Simulation summary

Ti2Mn4Ga3 (C2/m)
functional: r2SCAN meta-GGA
net magnetic moment μ: 0.00 μB/atom

Cs2Hg3Sb (Fmmm)
functional: r2SCAN meta-GGA
net magnetic moment μ: 0.00 μB/atom

Sc2Ga3HO6F (P2/m)
functional: r2SCAN meta-GGA
net magnetic moment μ: 0.00 μB/atom

Sr2CoReO6 (No. 14)
functional: r²SCAN+U
net magnetic moment μ: 0.20 μB/atom

Cr2Se2ICl (No. 25)
functional: r²SCAN+rVV10
net magnetic moment μ: 1.00 μB/atom

Nd2CN2O2 (No. 164)
functional: GGA-PBEsol
net magnetic moment μ: 0.86 μB/atom

Ca5La (No. 187)
functional: r2SCAN meta-GGA
net magnetic moment μ: 0.00 μB/atom

Y2RuCo3 (No. 166)
functional: HSE06 hybrid DFT
net magnetic moment μ: 0.90 μB/atom

Fe2MnSb (No. 225)
functional: r2SCAN meta-GGA
net magnetic moment μ: 0.00 μB/atom

ZnMnO2 (P3m1)
functional: r2SCAN meta-GGA
net magnetic moment μ: 0.00 μB/atom

La9Ni2In3 (No. 164)
functional: r2SCAN meta-GGA
net magnetic moment μ: 0.00 μB/atom

Co2ZnGe2 (Pmma)
functional: r2SCAN meta-GGA
net magnetic moment μ: 0.00 μB/atom

ThSiTe (No. 139)
functional: r²SCAN+rVV10
net magnetic moment μ: 0.00 μB/atom

MgTaSbO6 (No. 31)
functional: r²SCAN+rVV10
net magnetic moment μ: 0.00 μB/atom

VFeZn (No. 156)
functional: r2SCAN meta-GGA
net magnetic moment μ: 0.36 μB/atom

Y3AlTe6 (No. 36)
functional: r²SCAN+rVV10
net magnetic moment μ: 0.00 μB/atom

tetragonal trinickel phosphide
functional: AM05
net magnetic moment μ: 0.00 μB/atom

TiSn4O10 (No. 2)
functional: r2SCAN meta-GGA
net magnetic moment μ: 0.00 μB/atom

KCe2InBr8 (No. 10)
functional: r²SCAN+U
net magnetic moment μ: 0.00 μB/atom

Mg3ZrB6O14 (No. 8)
functional: r2SCAN meta-GGA
net magnetic moment μ: 0.00 μB/atom

WFeP (P21/m)
functional: r2SCAN meta-GGA
net magnetic moment μ: 0.02 μB/atom

VSb4 (No. 15)
functional: HISS
remark: doubtful: it relaxed to a cell whose proportions differ from the given one's by over 8%
net magnetic moment μ: 0.60 μB/atom

Zr6NiTe2 (No. 189)
functional: r2SCAN meta-GGA
net magnetic moment μ: 0.00 μB/atom

Y2RuGeSi (No. 12)
functional: r2SCAN meta-GGA
net magnetic moment μ: 0.04 μB/atom